DFT results

r2SCAN+U run on FrCo(SO4)2 (P-1, #2) finished: electron effective mass along a direction 2° from [110] = 32 m0
r2SCAN+rVV10 run on ZnScInTe3 (Pnma, #62) finished: electron effective mass along the b axis = 0.50 m0, electron mass parallel to the c-axis = 0.60 m0, electron effective mass along a = 0.77 m0
r2SCAN+U run on Na3Fe2PdO6 (C2/m, #12) finished: effective mass of electrons at an angle of 8° to the normal of the (100) plane = 9.7 m0, electron effective mass along the b axis = 27 m0, me* at 8° from c = 35 m0
r2SCAN run on Sr3B2S6 (C2/c) finished: effective mass of electrons at an angle of 2° to the normal of the (100) plane = 1.2 m0, electron effective mass along the b axis = 1.5 m0, me* at 2° from c = 6.2 m0
r2SCAN+U run on BaUCl6 (R-3, #148) finished: electron effective mass in the ab plane = 34 m0, electron mass parallel to the c-axis = 44 m0
r2SCAN+rVV10 run on VO3H (P2_1/m, #11) finished: electron effective mass along the b axis = 1.8 m0, electron effective mass along a = 2.7 m0
r2SCAN run on K2EuBe2F8 (R-3m, #166) finished: electron effective mass in the ab plane = 0.53 m0, electron mass parallel to the c-axis = 0.80 m0
r2SCAN+rVV10 run on GeS (P2_1/m, #11) finished: effective electron mass along a* = 0.15 m0, electron effective mass along the b axis = 0.15 m0, electron mass parallel to the c-axis = 1.1 m0
r2SCAN run on Ca2HfO4 (Pbam, #55) finished: electron mass parallel to the c-axis = 0.46 m0, electron effective mass along a = 0.84 m0, electron effective mass along the b axis = 1.2 m0
r2SCAN run on Ru3Al2Si3 (P-1, #2) finished: electron effective mass along a direction 6° from [1−10] = 0.27 m0, me* at 9° from the ab-plane normal = 1.5 m0, electron effective mass along a direction 20° from [110] = 3.8 m0
r2SCAN+rVV10 run on KSmGeSe4 (P2_1, #4) finished: electron effective mass along the b axis = 0.49 m0, electron effective mass me* at 5° from a = 2.1 m0, me* at 5° from the ab-plane normal = 23 m0
r2SCAN+rVV10 run on ordered Ba0.5Sr0.5BeCl4 (R-3, #148) finished: electron effective mass in the ab plane = 0.74 m0, electron mass parallel to the c-axis = 2.1 m0
r2SCAN+U run on CaGe2VO6 (C2/c, #15) finished: me* at 15° from c = 0.43 m0, electron effective mass along the b axis = 0.48 m0, effective mass of electrons at an angle of 15° to the normal of the (100) plane = 0.52 m0
r2SCAN run on CaHfTi2O7 (P-1) finished: effective mass of electrons at an angle of 6° to the normal of the (100) plane = 4.5 m0, electron effective mass along the b axis = 6.2 m0
r2SCAN+rVV10 run on DyErAg2Te4 (Cmm2, #35) finished: electron mass parallel to the c-axis = 0.32 m0, electron effective mass along the b axis = 0.62 m0, electron effective mass along a = 1.2 m0
r2SCAN run on YRhO3 (C2/c, #15) finished: electron effective mass along a direction 6° from [10−1] = 1.4 m0, electron effective mass along the b axis = 4.0 m0, electron effective mass along a direction 9° from [101] = 5.0 m0